Simulation summary

- Al2GaPt9 (P-3m1): r2SCAN meta-GGA unit cell volume (12 atoms) 177.4 Å³
- nickel disilicide (I4/mmm): DFT (PBEsol) volume of the conventional unit cell (6 atoms) 75.52 Å³, volume per atom 12.59 Å³
- Ba3P3O10Cl (Pca21): r2SCAN meta-GGA unit cell volume (68 atoms) 1146 Å³, volume per atom 16.85 Å³
- AuInNi (P63/mmc): DFT (PBEsol) cell volume 94.58 Å³, number of atoms in the cell 6